First-principles data

We ran r2SCAN+U on MnRhIrO6 (P-31c, trigonal) and found that its Mn magnetic moment is 3.69 μ_B, its Rh magnetic moment is -0.47 μ_B, its Ir magnetic moment is -0.81 μ_B and its O magnetic moment is -0.23 μ_B.
We ran DFT-r2SCAN on Fe4RhPd (F-43m) and found that its Fe magnetic moment is 2.90 μ_B, its Rh magnetic moment is 0.81 μ_B and its Pd magnetic moment is 0.33 μ_B.
We ran DFT-r2SCAN on Ti4MnBi2 (I4/mcm, tetragonal) and found that its Ti magnetic moment is 0.63 μ_B, its Mn magnetic moment is -2.33 μ_B and its Bi magnetic moment is -0.06 μ_B.
When KWF6 (P-1, triclinic) is calculated with r2SCAN+U, the W magnetic moment is 0.44 μ_B.
We ran DFT-r2SCAN on Na3CdIn2O6 (C2/m, monoclinic) and found that its Cd magnetic moment is 0.11 μ_B.
When Na2LiGdBr6 (R3, rhombohedral) is calculated with r2SCAN+rVV10, the Gd magnetic moment is 6.97 μ_B.
We ran r2SCAN+U on Ni2TiO4 (nickel orthotitanate) (Fd-3m, cubic) and found that its Ni magnetic moment is 1.69 μ_B, its Ti magnetic moment is 0.08 μ_B and its O magnetic moment is 0.09 μ_B.
When Ce2PdPtP2 (P-6m2) is calculated with DFT-r2SCAN, the Ce magnetic moment is 0.97 μ_B, the Pd magnetic moment is -0.03 μ_B and the Pt magnetic moment is -0.03 μ_B.
We ran DFT-r2SCAN on Ni3Ir (P63/mmc) and found that its Ni magnetic moment is 0.91 μ_B and its Ir magnetic moment is 0.93 μ_B.
When ZnNiTiO(PO4)2 (Pnma) is calculated with r2SCAN+U, the Ni magnetic moment is 1.71 μ_B.
We ran DFT-r2SCAN on NaZnF4 (P21/c, monoclinic) and found that its Zn magnetic moment is 0.31 μ_B.
We ran DFT-r2SCAN on CoPt (P4/nmm) and found that its Co magnetic moment is 2.13 μ_B and its Pt magnetic moment is 0.29 μ_B. Experimentally, CoPt (CuAuI type, P4/mmm) has an ordered moment of 1.6 μB (for Co, ordered) and an ordered moment of 0.25 μB (for Pt, atomically ordered).
When TiFe12 (I4/mmm) is calculated with DFT-r2SCAN, the Ti magnetic moment is -1.38 μ_B.
We ran DFT-r2SCAN on Co2Ga (Pnma, orthorhombic) and found that its Ga magnetic moment is -0.04 μ_B.
When TiCo8 (I4/mmm) is calculated with DFT-r2SCAN, the Ti magnetic moment is -0.73 μ_B.
When anti-ThCr2Si2-type Ce2BiO2 is calculated with DFT-r2SCAN, the Ce magnetic moment is 0.79 μ_B.
We ran r2SCAN+rVV10 on RbPuSnBr6 (P1) and found that its Pu magnetic moment is 4.79 μ_B.
We ran r2SCAN+rVV10 on K2UNp2S6 (C2/m, monoclinic) and found that its U magnetic moment is 1.93 μ_B.
We ran r2SCAN+U+rVV10 on CuNpBr6 (C2, monoclinic) and found that its Cu magnetic moment is -0.44 μ_B and its Np magnetic moment is 2.90 μ_B.
We ran DFT-r2SCAN on RbLiPa2S5 (I4/mcm, tetragonal) and found that its Pa magnetic moment is 0.81 μ_B.
We ran DFT-r2SCAN on Ni2FeSe4 (C2/m, monoclinic) and found that its Ni magnetic moment is -0.85 μ_B and its Fe magnetic moment is 3.31 μ_B.
We ran DFT-r2SCAN on ScMn3Pt12 (P4/mmm, tetragonal) and found that its Sc magnetic moment is -0.04 μ_B.
When TiIr2Cu (P4/mmm, tetragonal) is calculated with DFT-r2SCAN, the Ti magnetic moment is -0.05 μ_B, the Ir magnetic moment is 0.17 μ_B and the Cu magnetic moment is 0.08 μ_B.
When GdRuCu (Imma, orthorhombic) is calculated with DFT-r2SCAN, the Gd magnetic moment is 7.15 μ_B and the Ru magnetic moment is -0.27 μ_B.
We ran r2SCAN+rVV10 on C10H10Br6CuN2 (P-1, triclinic) and found that its Cu magnetic moment is 0.51 μ_B.
We ran DFT-r2SCAN on orthorhombic CoTe2 (Pnnm) and found that its Co magnetic moment is 1.17 μ_B and its Te magnetic moment is -0.04 μ_B.
We ran DFT-r2SCAN on cubic Laves phase ZrCo2 and found that its Zr magnetic moment is -0.35 μ_B and its Co magnetic moment is 1.39 μ_B.
When VGe2 (vanadium digermanide) (Fddd, orthorhombic) is calculated with DFT-r2SCAN, the V magnetic moment is 0.15 μ_B.
We ran r2SCAN+rVV10 on CsBeCrTe3 (Cmcm, orthorhombic) and found that its Cr magnetic moment is 3.25 μ_B.
We ran r2SCAN+U on Rb3NpGe2O8 (C2/m, monoclinic) and found that its Np magnetic moment is 1.82 μ_B.
We ran r2SCAN+U on CsBaUCl6 (P-31c, trigonal) and found that its U magnetic moment is 2.72 μ_B.
When PdSiF6 (R-3, rhombohedral) is calculated with DFT-r2SCAN, the Pd magnetic moment is 1.49 μ_B and the F magnetic moment is 0.06 μ_B.